Computed values

## Ca3 Se8 Y4 (space group C2/m, No. 12)
r²SCAN+rVV10 results
energy above the convex hull: 21 meV atom⁻¹
cohesive energy (E_coh): 5.26 eV per atom
D(E_F): 0.24 per eV per atom
unrenormalized Sommerfeld coefficient γ_0: 8.5 mJ/(mol K²)
density: 4.75 g/cm3

## rock-salt ScSe
r²SCAN, harmonic results
upper edge divided by lower edge of the lowest-frequency gap in the r2SCAN phonon spectrum (set to 1 without a gap): 1
r2SCAN ZPE: 28.6 meV atom⁻¹
r2SCAN vibrational entropy at 298 K: 70.6 J/(mol K)

## Cr2 Pd1 Te6 (space group P-31m, No. 162)
r²SCAN+rVV10 results
energy above the convex hull: 26 meV atom⁻¹
cohesive energy (E_coh): 3.34 eV per atom
D(E_F): 0.44 per eV per atom
unrenormalized Sommerfeld coefficient γ_0: 9.36 mJ/(mol K²)
density: 7.00 g/cm3
formation energy with SOC: -0.347 eV per atom

## Ag6 Al2 Mg3 (space group P-1, No. 2)
r²SCAN results
energy above the convex hull: 67 meV atom⁻¹
cohesive energy (E_coh): 2.78 eV per atom
D(E_F): 0.25 per eV per atom
unrenormalized Sommerfeld coefficient γ_0: 6.4 mJ/(mol K²)
density: 6.59 g/cm3

## Co1 Ir1 Zr2 (space group R-3m, No. 166)
PBEsol+DMFT results
electronic specific-heat coefficient γ: 21.252 mJ/(mol K²)

## CoIrSb2O8 (space group P-1), -1.5% biaxial strain in the (010) plane
PBEsol+DMFT results
electronic specific-heat coefficient γ: 13.54 mJ/(mol K²)

## Al3 Cu1 Ni2 (space group P-3m1, No. 164)
PBEsol+DMFT results
electronic specific-heat coefficient γ: 3.996 mJ/(mol K²)

## As3 Bi1 P2 Sc6 (space group C2/m, No. 12)
r²SCAN results
energy above the convex hull: 47 meV atom⁻¹
cohesive energy (E_coh): 4.94 eV per atom
D(E_F): 0.14 per eV per atom
unrenormalized Sommerfeld coefficient γ_0: 4.0 mJ/(mol K²)
density: 5.05 g/cm3
formation energy with SOC: -1.457 eV per atom